Ta5Cu4Si4 (I4/m) | DFT (r2SCAN) | stiffness matrix element C11: 334 GPa | stiffness matrix element C12: 154 GPa | stiffness matrix element C13: 147 GPa | stiffness matrix element C33: 323 GPa | stiffness matrix element C44: 142 GPa | stiffness matrix element C66: 124 GPa